Crystal & Space group & Case & Theory & Calculated band gap [eV] & observed \\
\hline
rock salt SrS & Fm-3m, cubic & uniaxially strained by +3.6% along [111] & GW (G0W0@PBE) & 3.85 & unstrained SrS (Fm-3m): band gap = 4.1 eV (298 K) \\
hcp Ba & P63/mmc & - & r²SCAN & 0.00 & Ba (phase not stated): band gap = 0 eV (metallic, no gap) \\